{"formula": "Fe2BaH6", "sg": "P6/mmm, hexagonal", "xc": "r²SCAN", "EFG tensor eigenvalue Vzz for Ba [×10²¹ V/m²]": -4.95, "asymmetry parameter η of the Ba EFG tensor": 0.00, "Ba quadrupolar coupling constant CQ (absolute value) [MHz]": 28.2, "highest nuclear quadrupole resonance frequency of barium [MHz]": 14.1, "EFG tensor eigenvalue Vzz for Fe [×10²¹ V/m²]": -2.20, "asymmetry parameter η of the Fe EFG tensor": 0.00}
{"formula": "Fe2AgS3", "sg": "P2_1/c, monoclinic", "xc": "r²SCAN", "EFG tensor eigenvalue Vzz for Ag [×10²¹ V/m²]": -3.54, "asymmetry parameter η of the Ag EFG tensor": 0.77}
{"formula": "Cu2LuTmO2Se2", "sg": "P4mm, tetragonal", "xc": "r²SCAN", "EFG tensor eigenvalue Vzz for Lu [×10²¹ V/m²]": 19.9, "asymmetry parameter η of the Lu EFG tensor": 0.00, "Lu quadrupolar coupling constant CQ (absolute value) [MHz]": 1680, "highest nuclear quadrupole resonance frequency of lutetium [MHz]": 360, "EFG tensor eigenvalue Vzz for Cu [×10²¹ V/m²]": -0.67, "asymmetry parameter η of the Cu EFG tensor": 0.02}
{"formula": "Ga2TaTi3C2", "sg": "P3m1, trigonal", "xc": "r²SCAN", "EFG tensor eigenvalue Vzz for Ta [×10²¹ V/m²]": 7.31, "asymmetry parameter η of the Ta EFG tensor": 0.00, "Ta quadrupolar coupling constant CQ (absolute value) [MHz]": 561, "highest nuclear quadrupole resonance frequency of tantalum [MHz]": 120}
{"formula": "C2H10N2O6P2Zn2", "sg": "P2_1/c, monoclinic", "xc": "r²SCAN+rVV10", "EFG tensor eigenvalue Vzz for N [×10²¹ V/m²]": -5.21, "asymmetry parameter η of the N EFG tensor": 0.62, "N quadrupolar coupling constant CQ (absolute value) [MHz]": 2.57, "highest nuclear quadrupole resonance frequency of nitrogen [MHz]": 2.33, "EFG tensor eigenvalue Vzz for Zn [×10²¹ V/m²]": -2.58, "asymmetry parameter η of the Zn EFG tensor": 0.24}
{"formula": "Mo2ScYC3", "sg": "Cm, monoclinic", "xc": "r²SCAN", "EFG tensor eigenvalue Vzz for Y [×10²¹ V/m²]": -7.65, "asymmetry parameter η of the Y EFG tensor": 0.08, "EFG tensor eigenvalue Vzz for Sc [×10²¹ V/m²]": -3.03, "asymmetry parameter η of the Sc EFG tensor": 0.47, "Sc quadrupolar coupling constant CQ (absolute value) [MHz]": 16.1, "highest nuclear quadrupole resonance frequency of scandium [MHz]": 3.38}
{"formula": "C6H3CsN2O6", "sg": "P-1, triclinic", "xc": "r²SCAN+rVV10", "EFG tensor eigenvalue Vzz for Cs [×10²¹ V/m²]": 8.37, "asymmetry parameter η of the Cs EFG tensor": 0.94, "Cs quadrupolar coupling constant CQ (absolute value) [MHz]": 0.694, "highest nuclear quadrupole resonance frequency of cesium [MHz]": 0.135}
{"formula": "LiCmMo2O8", "sg": "I-4", "xc": "r²SCAN", "EFG tensor eigenvalue Vzz for Li [×10²¹ V/m²]": -0.033, "asymmetry parameter η of the Li EFG tensor": 0.00, "Li quadrupolar coupling constant CQ (absolute value) [MHz]": 0.032, "highest nuclear quadrupole resonance frequency of lithium [MHz]": 0.016}
{"formula": "ZnNiTiP3O12", "sg": "R3c, rhombohedral", "xc": "r²SCAN+U", "EFG tensor eigenvalue Vzz for P [×10²¹ V/m²]": 1.79, "asymmetry parameter η of the P EFG tensor": 0.62}
{"formula": "C11H17ClO2", "sg": "P-1", "xc": "r²SCAN+rVV10", "EFG tensor eigenvalue Vzz for Cl [×10²¹ V/m²]": 33.2, "asymmetry parameter η of the Cl EFG tensor": 0.14, "Cl quadrupolar coupling constant CQ (absolute value) [MHz]": 65.5, "highest nuclear quadrupole resonance frequency of chlorine [MHz]": 32.9}
{"formula": "Ga2Zr2La", "sg": "I4/mmm, tetragonal", "xc": "r²SCAN", "EFG tensor eigenvalue Vzz for La [×10²¹ V/m²]": -3.37, "asymmetry parameter η of the La EFG tensor": 0.00, "La quadrupolar coupling constant CQ (absolute value) [MHz]": 16.8, "highest nuclear quadrupole resonance frequency of lanthanum [MHz]": 3.59, "EFG tensor eigenvalue Vzz for Zr [×10²¹ V/m²]": -4.68, "asymmetry parameter η of the Zr EFG tensor": 0.00}
{"formula": "Li2K2GeO4", "sg": "P-1, triclinic", "xc": "r²SCAN", "EFG tensor eigenvalue Vzz for Ge [×10²¹ V/m²]": -5.66, "asymmetry parameter η of the Ge EFG tensor": 0.88, "Ge quadrupolar coupling constant CQ (absolute value) [MHz]": 26.8, "highest nuclear quadrupole resonance frequency of germanium [MHz]": 4.18}
{"formula": "Mo2VTa3", "sg": "P4/mmm, tetragonal", "xc": "r²SCAN", "EFG tensor eigenvalue Vzz for V [×10²¹ V/m²]": -0.16, "asymmetry parameter η of the V EFG tensor": 0.00, "V quadrupolar coupling constant CQ (absolute value) [MHz]": 0.205, "highest nuclear quadrupole resonance frequency of vanadium [MHz]": 0.044, "EFG tensor eigenvalue Vzz for Mo [×10²¹ V/m²]": -0.33, "asymmetry parameter η of the Mo EFG tensor": 0.00}
{"formula": "CuLi2Cl3", "sg": "Imm2, orthorhombic", "xc": "r²SCAN", "EFG tensor eigenvalue Vzz for Li [×10²¹ V/m²]": 0.005, "asymmetry parameter η of the Li EFG tensor": 0.24, "Li quadrupolar coupling constant CQ (absolute value) [MHz]": 0.0052, "highest nuclear quadrupole resonance frequency of lithium [MHz]": 0.0026, "EFG tensor eigenvalue Vzz for Cu [×10²¹ V/m²]": 0.28, "asymmetry parameter η of the Cu EFG tensor": 0.61}
{"formula": "SrMnCr2O8", "sg": "P-3m1", "xc": "r²SCAN+U", "EFG tensor eigenvalue Vzz for Sr [×10²¹ V/m²]": -11.0, "asymmetry parameter η of the Sr EFG tensor": 0.00, "Sr quadrupolar coupling constant CQ (absolute value) [MHz]": 81.4, "highest nuclear quadrupole resonance frequency of strontium [MHz]": 13.6, "EFG tensor eigenvalue Vzz for Mn [×10²¹ V/m²]": -2.30, "asymmetry parameter η of the Mn EFG tensor": 0.00}
{"formula": "PbNaF3", "sg": "R3c, rhombohedral", "xc": "r²SCAN", "EFG tensor eigenvalue Vzz for Na [×10²¹ V/m²]": 0.63, "asymmetry parameter η of the Na EFG tensor": 0.00, "Na quadrupolar coupling constant CQ (absolute value) [MHz]": 1.57, "highest nuclear quadrupole resonance frequency of sodium [MHz]": 0.787, "EFG tensor eigenvalue Vzz for Pb [×10²¹ V/m²]": -12.7, "asymmetry parameter η of the Pb EFG tensor": 0.00}